Simulation summary

Formula; Space group; Case; Functional; Remark; Result
orthorhombic In2GeAs2; Imm2; -; r2SCAN; -; E_form -0.3 eV atom⁻¹
monoclinic CuMg3Cl8; P2/m; -; PBE+D3(BJ); -; maximum local spin moment 0.526 μ_B
rhombohedral Mo3Ti3Si2; R32; -; PBE; -; "density 6.76 g/cm3; signed distance to the hull of all other phases (positive above) 45 meV atom⁻¹; cohesive energy (E_coh) 5.96 eV atom⁻¹; DOS(E_F) 1.10 per eV per atom"
trigonal Ir6GeP2; P-3m1; -; r2SCAN; -; "density 16.13 g/cm3; signed distance to the hull of all other phases (positive above) 47 meV atom⁻¹; cohesive energy (E_coh) 6.28 eV atom⁻¹; DOS(E_F) 0.45 per eV per atom"
tetragonal Pt2MgNa; P4/mmm; -; phonons alone in PBEsol, at 300 K; -; electron mean free path at room temperature 31.3 nm
trigonal ZnCdTe2; P3m1; -; PET-OMat-S (machine-learned potential); -; "VRH shear modulus G 16.54 GPa; Hill-averaged Young's modulus 43.23 GPa; c11 58.94 GPa; c12 29.01 GPa; c13 21.26 GPa; c33 75.87 GPa"
zirconium disulfide; -; free-standing 2D crystal, keeping the SnS2 lattice; PET-MAD-S 1.6 (machine-learned potential); without LO-TO splitting; top zone-centre optical mode 345 1/cm
tetragonal YTlTe4; P4/nbm; -; r2SCAN+rVV10; -; E_form -0.8 eV atom⁻¹